First-principles data

C4H8Cl2O (space group C2/c) by r²SCAN+rVV10 => E(VB) − E(VB−1) 0.00 eV